With r²SCAN, we obtain for monoclinic RbNaN2O6 in #7 a magnetic moment of 0.00 μB per formula unit.
With r2SCAN+rVV10, we obtain for orthorhombic Sr3Mg5BeN6 (strontium magnesium beryllium nitride) in #36 a magnetic moment of 0.00 μB per formula unit.
Calculations on triclinic BaCa2V18O48 (barium calcium vanadium oxide) in #2 with r2SCAN+U yield a magnetic moment of 0.00 μB per formula unit.
Calculations on rhombohedral Ca2BC3O5N3 in #146 with HSE yield a magnetic moment of 0.00 μB per formula unit.
Calculations on orthorhombic K4WZnP4 (potassium tungsten zinc phosphide) in #23 with GGA-PBE yield a magnetic moment of 0.00 μB per formula unit.
With r2SCAN+rVV10, we obtain for trigonal TiYSbO6 in #149 a magnetic moment of 0.00 μB per formula unit.
With r2SCAN+D3, we obtain for PtSbI in Pmmn a magnetic moment of 0.00 μB per formula unit.
Calculations on monoclinic ScGdGe2O7 in #5 with r²SCAN (remark: the magnetic order is undecided) yield a magnetic moment of 7.00 μB per formula unit.
With r²SCAN, we obtain for tetragonal CaAgN (calcium silver nitride) in #123 a magnetic moment of 0.00 μB per formula unit.
With r2SCAN+rVV10, we obtain for NbOBr2Cl in C2 a magnetic moment of 0.00 μB per formula unit.
Calculations on C15 Zn2Zr in #227 with LAK yield a magnetic moment of 1.17 μB per formula unit.
Calculations on orthorhombic Cu2CrSe4 (copper chromium selenide) in #40 with HSE12 yield a magnetic moment of 0.34 μB per formula unit.
With HSE, we obtain for stannite-type copper magnesium tin sulfide a magnetic moment of 0.00 μB per formula unit.
With r²SCAN, we obtain for hexagonal VNa3Ge2O7 in #194 (remark: another spin order may be lower) a magnetic moment of 2.00 μB per formula unit.
With r²SCAN, we obtain for orthorhombic Mg-Pd-Zn compound Mg2Pd5Zn3 in #65 a magnetic moment of 0.00 μB per formula unit.
Calculations on Ba3La(CN2)2F5 in Cm with HSE yield a magnetic moment of 0.00 μB per formula unit.